Simulation summary

- orthorhombic C$_2$GeSi$_7$ in Imm2: HSE06 unit cell volume 313.4 Å³, number of formula units Z 2, volume per atom 15.67 Å³